Computed values

compound & symmetry & case & method & remark & result \\
\hline
cubic PbTe(100)/cubic BaSe(100) & - & - & r²SCAN+rVV10 with HSE06 band edges & - & VBM of PbTe relative to BaSe 1.42 eV; CBM of PbTe relative to BaSe -0.858 eV \\
MnSi₂Se₄ & R3̄m & - & r²SCAN+rVV10 & - & cell volume per atom 20.3 Å3/atom \\
NiTi₂O₅ & C2/c & - & r²SCAN+U & without LO-TO splitting & highest phonon wavenumber at q = 0 (without LO–TO splitting) 773 1/cm \\
CaTe2O5 & P21/c & - & r2SCAN & - & single-crystal elastic constant C46 0.1 GPa \\
Rb₂KPuCl₆ & P2₁/c & - & r²SCAN+rVV10 & - & ΔE to next VB (same spin) 0.00 eV; separation of the valence-band edges of the two spin channels 2.70 eV \\
Mg2CoCl6 & P-31m & - & r²SCAN+U+rVV10 & - & EFG tensor eigenvalue V_zz for Mg 0.26 ×10²¹ V/m²; Mg quadrupolar asymmetry parameter η_Q 0.00; magnitude of C_Q(Mg) 1.27 MHz; highest nuclear quadrupole resonance frequency of magnesium 0.382 MHz; EFG tensor eigenvalue V_zz for Co 8.74 ×10²¹ V/m²; Co quadrupolar asymmetry parameter η_Q 0.00 \\
BaIrRhO₆ & P3̄1m & - & PBEsol+DMFT & - & maximum dynamically screened moment of a d shell in the paramagnetic state 0.222 Bohr magnetons; largest unscreened (instantaneous) d-shell local moment 1.395 Bohr magnetons; QP mass enhancement 1.069 \\
Ni₂IrSn₄ & R3̄m & - & r2SCAN & - & real permittivity ε′ at 633 nm 3.6; imaginary part of the relative permittivity at 633 nm 18 \\
interface of KTaO₃ with LaY₀.₅Al₀.₅O₃ grown on SrSnO₃(001) & - & - & a dielectric-dependent hybrid + spin-orbit coupling & - & VBM of KTaO3 relative to LaY0.5Al0.5O3 0.069 eV; calculated E_g(KTaO₃) 3.658 eV; calculated E_g(LaY0.5Al0.5O3) 6.692 eV \\
InGa5B2P8 & R3m & - & r2SCAN & doubtful: the gap is so narrow that the bands may be inverted & electron effective mass m* 0.23 m0 \\
HgZn₂Te₃ & Imm2 & - & PBEsol & without LO-TO splitting & highest phonon wavenumber at q = 0 (without LO–TO splitting) 183 1/cm \\
Fr2InBr5 & I4mm & - & HSE06 & - & calculated electronic band gap 3.68 eV \\
K₂NaScF₆ & I4/m & - & HSE06 & - & calculated E_g (direct) 9.33 eV; calculated fundamental gap including spin–orbit effects 9.32 eV \\
Rb₃AuPb₄ & Pmmn & - & r2SCAN & - & Rb 4p orbital occupancy per atom 6.0; DOS-weighted average of E − E_VBM over occupied Rb 4p states -12.43 eV; Au 5d orbital occupancy per atom 9.7; DOS-weighted average of E − E_VBM over occupied Au 5d states -3.92 eV; Pb 6s orbital occupancy per atom 1.7; DOS-weighted average of E − E_VBM over occupied Pb 6s states -7.92 eV \\
IrS₄ & P2₁/c & - & r²SCAN+rVV10 & - & maximum phonon frequency 503 1/cm; average phonon frequency 255 1/cm; T_D derived from the average phonon frequency 490 K; largest phonon band gap 70 1/cm; ZPVE 47.5 meV/atom; specific isochoric heat capacity c_v at T = 298 K 0.337 J/(g K) \\
MgMnCu₄ & F4̄3m & - & r2SCAN & - & magnetic moment per atom 0.70 μ_B/atom \\
cubic GaAs(111)B/cubic GaP(111)A junction, lattice match 4 & - & - & r²SCAN+rVV10 & - & separation work 2.77 J/m2; minimum film–substrate interatomic distance 2.33 Å \\
RbNa₂TeH & P4/mmm & - & PBEsol & - & cell volume per atom 26.2 Å3/atom \\
IrSb & P63/mmc & (11-20) surface & PBEsol & - & surface energy γ 1.27 J/m2 \\
InSnTe & R-3m & - & HSE06 + spin-orbit coupling & - & intrinsic σ/τ at 300 K 0.013 ×10¹⁸ per Ω m s; intrinsic σ/τ at 600 K 0.24 ×10¹⁸ per Ω m s; intrinsic σ/τ at 900 K 0.79 ×10¹⁸ per Ω m s \\
Zn4B6O12S & I-43m & - & r²SCAN shifted to the HSE06 gap & - & refractive index extrapolated to infinite wavelength 1.77; electronic dielectric constant 3.12; RI at 589 nm 1.79; Abbe number 62; E_onset (direct absorption, α = 1/μm) 6.55 eV; calculated absorption threshold measured from the band-gap energy 0.01 eV \\
GdCuO3 & Pnma & - & r2SCAN & - & electron effective mass along [010] 0.80 m0; electron m* (∥ a) 2.7 m0; effective electron mass in the c direction 2.9 m0 \\
wurtzite-stannite Cu2ZnGeS4 & Pmn21 & F on S's site, site 2a at 0 0.34 0.87, in the growth that favours it most & r²SCAN with HSE06 band edges & - & E_form at the VBM (q = +1) 0.75 eV; E_form at the VBM (q = -1) 2.46 eV \\
HfGe₂O₆(110) slab & C2/c & outermost layer O, subsurface O and Hf, from the bulk band edges & HSE06 & - & E_vac − E_CBM 2.48 eV \\
KAl(SO₄)₂ (potassium aluminum sulfate) & C2/m & - & r2SCAN & - & conduction-band density-of-states effective mass 0.55 m0; effective DOS N_c (T = 300 K) 1e+19 cm⁻³; energy separation between the two lowest conduction bands 1.43 eV; hole effective mass 3.0 m0; hole density-of-states effective mass 5.6 m0; N_v at 300 K 3.4e+20 cm⁻³ \\
cubic GaSb(110)/tetragonal AlInAs₂(100) [zincblende (110)] & - & - & HSE06 & not checked against measurements & VBM of GaSb relative to AlInAs₂ 0.89 eV; CBM of GaSb relative to AlInAs₂ 0.12 eV \\
Ta₂W₂S₇Te & P1 & neutral vacant tungsten site (6-fold site), 24-atom simulation cell & r²SCAN+D3(BJ) & doubtful: the cell, or its vacuum, may be too small for this result & mean outward NN displacement Δr around the defect 0.134 Å; greatest distance moved by any host atom 0.629 Å \\
LiAgGeF₆ & P3̄1c & - & a photodiode's simulation (drift-diffusion, with HSE06's gap and AMSET on r²SCAN's bands) & - & photodetector bandwidth 0.72 GHz; product of 3 dB bandwidth and QE 0.72 GHz; saturation photocurrent per unit area 25.1 A/cm²; quantum efficiency at a wavelength of 193 nm 100 % \\
CaSnTe2 & R-3m & - & PBEsol & doubtful & ε_s 32.4 \\
NiV₂O₆ (nickel metavanadate) & C2/c & - & r²SCAN+U & - & site-resolved magnetic moment (Ni) 1.70 Bohr magnetons; site-resolved magnetic moment (V) 0.05 Bohr magnetons \\
Ca4PdN2 & Cmcm & Ca vacancy, site 8f at 0 0.26 0.6, in the growth that favours it most & r²SCAN with HSE06 band edges & further charges may be stable & E_form at the VBM (q = +2) 1.78 eV; E_form at the VBM (q = +1) 1.72 eV; E_form at the VBM (q = 0) 2.02 eV; E_form at the VBM (q = -1) 2.69 eV; E_form at the VBM (q = -2) 3.90 eV \\
rhombohedral Mo₃Te₄(011̄2)/cubic ThRh₃(110) junction & - & - & r²SCAN+rVV10 & - & separation work 2.06 J/m2; shortest distance across the interface 2.51 Å; work function of Mo₃Te₄ minus that of ThRh₃ 1.30 eV \\